Simulation summary

Compound, Symmetry, System, Theory, Remark, Volume [Å3/atom]
RbZnPS₄, "P2₁/m, No. 11", -, r2SCAN+rVV10, -, 25.1
MnV4O12, C2, -, r2SCAN+U, -, 13.6
Ag₂CuF₄, "Cmce, No. 64", -0.5% biaxial strain in the (001) plane, SevenNet-0 (machine-learned potential), doubtful: it relaxed to a cell whose proportions differ from the given one's by over 8%, 16.3
Ti₂₀Ge₉Sb₃, "Pm, No. 6", -, r2SCAN, -, 16.7
V₄W, "R3̄m, No. 166", -, MACE-MPA-0 (machine-learned potential), -, 14.0
Ba₄Th₃PuN₈, "R3̄m, No. 166", -, r2SCAN, -, 19.5
BaCaRu₂Si₂, "P4mm, No. 99", -, r2SCAN, -, 23.4
Hf₃As₂, "Pnma, No. 62", -, r2SCAN, -, 19.4